P (R$\bar{3}$m, rhombohedral), at 2 GPa by DFT-LDA (remark: doubtful: the gap is so narrow that the bands may be inverted) => direction-averaged hole mass m$_{h}$ (harmonic mean) 0.630 mₑ [experimental value: P (black, Cmce) at ambient pressure: hole mass 0.26 m_e]
SnHf$_{2}$SSe$_{5}$ (P3m1, trigonal), (0001) plane strained biaxially by +2%, remaining dimensions unchanged by DFT-LDA => direction-averaged hole mass m$_{h}$ (harmonic mean) 0.266 mₑ
ScRbC$_{2}$O$_{6}$ (R$\bar{3}$, rhombohedral) by r²SCAN+D3(BJ) (remark: doubtful) => direction-averaged hole mass m$_{h}$ (harmonic mean) 2.928 mₑ
Y$_{2}$Cs$_{2}$S$_{3}$Te (P3m1, trigonal) by rev-vdW-DF2 => direction-averaged hole mass m$_{h}$ (harmonic mean) 0.465 mₑ
PbSr$_{2}$S$_{3}$ (C2/c, monoclinic) by r2SCAN meta-GGA => direction-averaged hole mass m$_{h}$ (harmonic mean) 1.100 mₑ, median energy of optical transitions 5.097 eV
C$_{2}$Cl$_{4}$N$_{3}$P (Cmcm, orthorhombic), at 1.5 GPa by DFT-LDA => direction-averaged hole mass m$_{h}$ (harmonic mean) 1.319 mₑ
GaInLi$_{2}$Se$_{2}$Te$_{2}$ (P1, triclinic) by DFT (PBEsol) (remark: doubtful) => direction-averaged hole mass m$_{h}$ (harmonic mean) 0.724 mₑ
SnPb4Se4Te (R3m) by N12 (remark: doubtful: the gap is so narrow that the bands may be inverted) => direction-averaged hole mass m$_{h}$ (harmonic mean) 0.107 mₑ
ThBaRb$_{2}$S$_{4}$ (P2/m, monoclinic) by r²SCAN+D3(BJ)-ATM+SOC (remark: doubtful) => direction-averaged hole mass m$_{h}$ (harmonic mean) 0.887 mₑ
Pb5HgSe3Te3 (P3m1) by r2SCAN meta-GGA => direction-averaged hole mass m$_{h}$ (harmonic mean) 0.636 mₑ
Al$_{2}$Ga$_{2}$Ca$_{2}$Se$_{3}$S$_{5}$ (P1, triclinic) by HSE06 hybrid DFT => direction-averaged hole mass m$_{h}$ (harmonic mean) 1.215 mₑ, mixing energy relative to CaGaAlS$_{4}$ and CaGaAlSe$_{4}$ in the Cmcm structure 0.268 meV per atom
Ge$_{7}$Si$_{3}$ (R3m, rhombohedral) by r2SCAN meta-GGA => direction-averaged hole mass m$_{h}$ (harmonic mean) 0.120 mₑ
GaBi$_{2}$S$_{4}$Cl (C2/m, monoclinic), at 1.5 GPa by r2SCAN meta-GGA => direction-averaged hole mass m$_{h}$ (harmonic mean) 0.692 mₑ
HgMgTe$_{2}$ (Pmn2$_{1}$, orthorhombic) by vdW-DF2 => direction-averaged hole mass m$_{h}$ (harmonic mean) 0.408 mₑ
As$_{2}$SeS$_{2}$O$_{2}$ (C2/c, monoclinic) by r²SCAN+D3(BJ) => direction-averaged hole mass m$_{h}$ (harmonic mean) 0.650 mₑ
S$_{8}$O (Pca2$_{1}$, orthorhombic), at 8 GPa by rev-vdW-DF2 => direction-averaged hole mass m$_{h}$ (harmonic mean) 1.128 mₑ
zinc-blende SiGe (F-43m), +2% uniaxial strain along [001] by GFN1-xTB (tight binding) (remark: doubtful: the gap is so narrow that the bands may be inverted) => direction-averaged hole mass m$_{h}$ (harmonic mean) 0.220 mₑ
MgCs$_{2}$I$_{4}$ (I4/mmm, tetragonal) by TASK => direction-averaged hole mass m$_{h}$ (harmonic mean) 0.997 mₑ
greenockite (CdS), under biaxial strain of +1% in the (10$\bar{1}$0) plane by DFT (PBEsol) => direction-averaged hole mass m$_{h}$ (harmonic mean) 0.321 mₑ, strain energy E$_{s}$ 1.020 meV per atom, mean in-plane stress σ$_{∥}$ (positive = tensile) 0.808 GPa [experimental value: unstrained CdS (P63mc): hole mass 0.8 m_e (density-of-states)]
ZnCdS$_{2}$ (P3m1, trigonal), under biaxial strain of -2% in the (0001) plane by DFT-LDA => direction-averaged hole mass m$_{h}$ (harmonic mean) 0.434 mₑ, strain energy E$_{s}$ 6.406 meV per atom, mean in-plane stress σ$_{∥}$ (positive = tensile) -2.432 GPa
Ag$_{2}$SrBaO$_{8}$ (P1, triclinic) by DFT (PBEsol) => direction-averaged hole mass m$_{h}$ (harmonic mean) 2.860 mₑ
PNO$_{2}$F$_{6}$ (C2/m, monoclinic), at 0.5 GPa by rev-vdW-DF2 (remark: doubtful) => direction-averaged hole mass m$_{h}$ (harmonic mean) 8.479 mₑ
Zr$_{2}$HfSe$_{6}$ (P$\bar{3}$1c, trigonal) by DFT-LDA => direction-averaged hole mass m$_{h}$ (harmonic mean) 0.236 mₑ
C$_{8}$H$_{16}$N$_{2}$O$_{8}$S$_{2}$ (P$\bar{1}$, triclinic), -1.5% axial strain in the [001] direction by r²SCAN+D3(BJ) (remark: doubtful: two programs disagree under rVV10) => direction-averaged hole mass m$_{h}$ (harmonic mean) 7.660 mₑ